First-principles data

Ba$_{5}$P$_{4}$ (Cmce), holes in the valence band by HSE06 + SOC -> S (900 K, doping 1e+18 cm⁻³) 665 μV K⁻¹, S (900 K, doping 1e+19 cm⁻³) 468 μV K⁻¹, S (900 K, doping 1e+20 cm⁻³) 275 μV K⁻¹, S (900 K, doping 1e+21 cm⁻³) 104 μV K⁻¹
PtS$_{5}$Ta (Cmcm), holes in the valence band by HSE06 + SOC -> S (900 K, doping 1e+19 cm⁻³) 4 μV K⁻¹, S (900 K, doping 1e+20 cm⁻³) 4 μV K⁻¹, S (900 K, doping 1e+21 cm⁻³) 10 μV K⁻¹
Sr5Bi2OS (P4/mmm), holes by HSE06 + SOC -> S (900 K, doping 1e+18 cm⁻³) 459 μV K⁻¹, S (900 K, doping 1e+19 cm⁻³) 274 μV K⁻¹, S (900 K, doping 1e+20 cm⁻³) 103 μV K⁻¹
SiO2 (C2221), electrons by r²SCAN + SOC -> S (900 K, doping 1e+18 cm⁻³) -560 μV K⁻¹, S (900 K, doping 1e+19 cm⁻³) -363 μV K⁻¹, S (900 K, doping 1e+20 cm⁻³) -177 μV K⁻¹
CdC$_{7}$H$_{2}$O$_{6}$·3H$_{2}$O (P1), holes in the valence band by r²SCAN + SOC -> S (900 K, doping 1e+18 cm⁻³) 802 μV K⁻¹, S (900 K, doping 1e+19 cm⁻³) 604 μV K⁻¹, S (900 K, doping 1e+20 cm⁻³) 405 μV K⁻¹, S (900 K, doping 1e+21 cm⁻³) 207 μV K⁻¹
alpha-Mg2V2O7 (P21/c), holes by r²SCAN + SOC (remark: The holes are so heavy that they may hop rather than move in bands, which the calculation assumes) -> S (900 K, doping 1e+18 cm⁻³) 817 μV K⁻¹, S (900 K, doping 1e+19 cm⁻³) 619 μV K⁻¹, S (900 K, doping 1e+20 cm⁻³) 420 μV K⁻¹, S (900 K, doping 1e+21 cm⁻³) 223 μV K⁻¹
potassium hydrogen selenite (KHSeO$_{3}$) (P$\bar{1}$), free carriers (electrons) by r²SCAN + SOC -> S (900 K, doping 1e+18 cm⁻³) -757 μV K⁻¹, S (900 K, doping 1e+19 cm⁻³) -559 μV K⁻¹, S (900 K, doping 1e+20 cm⁻³) -361 μV K⁻¹, S (900 K, doping 1e+21 cm⁻³) -172 μV K⁻¹
BaSr3Ge2 (Pmc21), holes by r²SCAN + SOC (remark: The undoped crystal's own electrons and holes change the coefficient by 10 μV/K or more up to 10¹⁸ per cm³ at 600 K and up to 10¹⁹ at 900 K, and the second set's often at heavier doping and lower temperature too. Those values, of which some even have their sign reversed, hang on the gap, and on giving electrons and holes the same relaxation time. r2SCAN usually makes a gap too narrow. HSE06 gives these bands a gap of 0.54 eV) -> S (900 K, doping 1e+18 cm⁻³) -120 μV K⁻¹, S (900 K, doping 1e+19 cm⁻³) 85 μV K⁻¹, S (900 K, doping 1e+20 cm⁻³) 232 μV K⁻¹, S (900 K, doping 1e+21 cm⁻³) 109 μV K⁻¹
Rb2Al2Sb2O7 (P-3m1), electrons by r²SCAN + SOC -> S (900 K, doping 1e+18 cm⁻³) -669 μV K⁻¹, S (900 K, doping 1e+19 cm⁻³) -471 μV K⁻¹, S (900 K, doping 1e+20 cm⁻³) -276 μV K⁻¹, S (900 K, doping 1e+21 cm⁻³) -102 μV K⁻¹
MgH4C4O6 (C2/c), holes by HSE06 + SOC (remark: The holes are so heavy that they may hop rather than move in bands, which the calculation assumes) -> S (900 K, doping 1e+18 cm⁻³) 800 μV K⁻¹, S (900 K, doping 1e+19 cm⁻³) 602 μV K⁻¹, S (900 K, doping 1e+20 cm⁻³) 403 μV K⁻¹, S (900 K, doping 1e+21 cm⁻³) 201 μV K⁻¹
C3H4LiN7O (P-1), holes by HSE06 + SOC -> S (900 K, doping 1e+18 cm⁻³) 781 μV K⁻¹, S (900 K, doping 1e+19 cm⁻³) 582 μV K⁻¹, S (900 K, doping 1e+20 cm⁻³) 383 μV K⁻¹, S (900 K, doping 1e+21 cm⁻³) 178 μV K⁻¹
Cu$_{2}$SSe$_{2}$Si (Cmc2$_{1}$), holes in the valence band by r²SCAN + SOC (remark: The undoped crystal's own electrons and holes change the coefficient by 10 μV/K or more up to 10¹⁸ per cm³ at 900 K, and the second set's often at heavier doping and lower temperature too. Those values hang on the gap, and on giving electrons and holes the same relaxation time. r2SCAN usually makes a gap too narrow. HSE06 gives these bands a gap of 1.87 eV) -> S (900 K, doping 1e+18 cm⁻³) 631 μV K⁻¹, S (900 K, doping 1e+19 cm⁻³) 498 μV K⁻¹, S (900 K, doping 1e+20 cm⁻³) 306 μV K⁻¹, S (900 K, doping 1e+21 cm⁻³) 148 μV K⁻¹
Bi$_{2}$OS$_{2}$ (P4/nmm), free carriers (electrons) by r²SCAN + SOC (remark: The undoped crystal's own electrons and holes change the coefficient by 10 μV/K or more up to 10¹⁸ per cm³ at 600 K and up to 10¹⁹ at 900 K, and the second set's often at heavier doping and lower temperature too. Those values hang on the gap, and on giving electrons and holes the same relaxation time. r2SCAN usually makes a gap too narrow. HSE06 gives these bands a gap of 0.64 eV) -> S (900 K, doping 1e+18 cm⁻³) -89 μV K⁻¹, S (900 K, doping 1e+19 cm⁻³) -261 μV K⁻¹, S (900 K, doping 1e+20 cm⁻³) -186 μV K⁻¹, S (900 K, doping 1e+21 cm⁻³) -69 μV K⁻¹
RbS$_{2}$Y (R$\bar{3}$m), holes in the valence band by HSE06 + SOC -> S (900 K, doping 1e+18 cm⁻³) 716 μV K⁻¹, S (900 K, doping 1e+19 cm⁻³) 518 μV K⁻¹, S (900 K, doping 1e+20 cm⁻³) 325 μV K⁻¹, S (900 K, doping 1e+21 cm⁻³) 158 μV K⁻¹
LaO$_{7}$TaY$_{2}$ (Cmcm), free carriers (electrons) by HSE06 + SOC -> S (900 K, doping 1e+18 cm⁻³) -738 μV K⁻¹, S (900 K, doping 1e+19 cm⁻³) -540 μV K⁻¹, S (900 K, doping 1e+20 cm⁻³) -342 μV K⁻¹, S (900 K, doping 1e+21 cm⁻³) -150 μV K⁻¹
Sr2CaAsN (Imma), electrons by r²SCAN + SOC (remark: The undoped crystal's own electrons and holes change the coefficient by 10 μV/K or more up to 10¹⁸ per cm³ at 900 K, and the second set's often at heavier doping and lower temperature too. Those values hang on the gap, and on giving electrons and holes the same relaxation time. r2SCAN usually makes a gap too narrow. HSE06 gives these bands a gap of 1.09 eV) -> S (900 K, doping 1e+18 cm⁻³) -404 μV K⁻¹, S (900 K, doping 1e+19 cm⁻³) -299 μV K⁻¹, S (900 K, doping 1e+20 cm⁻³) -148 μV K⁻¹
Cu$_{2}$SnTe$_{3}$ (Imm2), holes in the valence band by r²SCAN + SOC (remark: The undoped crystal's own electrons and holes change the coefficient by 10 μV/K or more up to 10²⁰ per cm³ at 300 K, up to 10²⁰ at 600 K and up to 10²¹ at 900 K, and the second set's often at heavier doping and lower temperature too. Those values, of which some even have their sign reversed, hang on the overlap, and on giving electrons and holes the same relaxation time. r2SCAN can close a real gap. HSE06 gives these bands no gap) -> S (900 K, doping 1e+18 cm⁻³) -15 μV K⁻¹, S (900 K, doping 1e+19 cm⁻³) -12 μV K⁻¹, S (900 K, doping 1e+20 cm⁻³) 8 μV K⁻¹, S (900 K, doping 1e+21 cm⁻³) 78 μV K⁻¹
Bi2O2S (Pnnm), electrons by HSE06 + SOC -> S (900 K, doping 1e+18 cm⁻³) -466 μV K⁻¹, S (900 K, doping 1e+19 cm⁻³) -274 μV K⁻¹, S (900 K, doping 1e+20 cm⁻³) -122 μV K⁻¹
lanthanum titanium oxynitride (LaTiO$_{2}$N) (I2$_{1}$2$_{1}$2$_{1}$), free carriers (electrons) by r²SCAN + SOC -> S (900 K, doping 1e+18 cm⁻³) -770 μV K⁻¹, S (900 K, doping 1e+19 cm⁻³) -572 μV K⁻¹, S (900 K, doping 1e+20 cm⁻³) -375 μV K⁻¹, S (900 K, doping 1e+21 cm⁻³) -186 μV K⁻¹
Mo$_{2}$S$_{2}$Se$_{4}$W (P3m1), holes in the valence band by r²SCAN + SOC (remark: The undoped crystal's own electrons and holes change the coefficient by 10 μV/K or more up to 10¹⁹ per cm³ at 900 K, and the second set's often at heavier doping and lower temperature too. Those values hang on the gap, and on giving electrons and holes the same relaxation time. r2SCAN usually makes a gap too narrow. HSE06 gives these bands a gap of 1.13 eV) -> S (900 K, doping 1e+18 cm⁻³) 142 μV K⁻¹, S (900 K, doping 1e+19 cm⁻³) 462 μV K⁻¹, S (900 K, doping 1e+20 cm⁻³) 287 μV K⁻¹, S (900 K, doping 1e+21 cm⁻³) 131 μV K⁻¹
Ni3Ti-type HfPd$_{3}$, holes in the valence band by r²SCAN + SOC (remark: The undoped crystal's own electrons and holes change the coefficient by 10 μV/K or more up to 10²¹ per cm³ at 300 K, up to 10²¹ at 600 K and up to 10²¹ at 900 K, and the second set's often at heavier doping and lower temperature too. Those values hang on the overlap, and on giving electrons and holes the same relaxation time. HSE06 gives these bands no gap) -> S (900 K, doping 1e+18 cm⁻³) 7 μV K⁻¹, S (900 K, doping 1e+19 cm⁻³) 7 μV K⁻¹, S (900 K, doping 1e+20 cm⁻³) 7 μV K⁻¹, S (900 K, doping 1e+21 cm⁻³) 9 μV K⁻¹
AgKSe (P4/nmm), holes in the valence band by HSE06 + SOC -> S (900 K, doping 1e+18 cm⁻³) 697 μV K⁻¹, S (900 K, doping 1e+19 cm⁻³) 500 μV K⁻¹, S (900 K, doping 1e+20 cm⁻³) 306 μV K⁻¹, S (900 K, doping 1e+21 cm⁻³) 135 μV K⁻¹
InMgY (P$\bar{6}$2m), holes in the valence band by r²SCAN + SOC (remark: The undoped crystal's own electrons and holes change the coefficient by 10 μV/K or more up to 10²⁰ per cm³ at 300 K, up to 10²¹ at 600 K and up to 10²¹ at 900 K, and the second set's often at heavier doping and lower temperature too. Those values, of which some even have their sign reversed, hang on the overlap, and on giving electrons and holes the same relaxation time. r2SCAN can close a real gap. HSE06 gives these bands no gap) -> S (900 K, doping 1e+18 cm⁻³) -24 μV K⁻¹, S (900 K, doping 1e+19 cm⁻³) -23 μV K⁻¹, S (900 K, doping 1e+20 cm⁻³) -19 μV K⁻¹, S (900 K, doping 1e+21 cm⁻³) 43 μV K⁻¹
Ba$_{6}$OS$_{2}$Se$_{3}$ (C2/m), free carriers (electrons) by r²SCAN + SOC -> S (900 K, doping 1e+18 cm⁻³) -644 μV K⁻¹, S (900 K, doping 1e+19 cm⁻³) -446 μV K⁻¹, S (900 K, doping 1e+20 cm⁻³) -253 μV K⁻¹, S (900 K, doping 1e+21 cm⁻³) -91 μV K⁻¹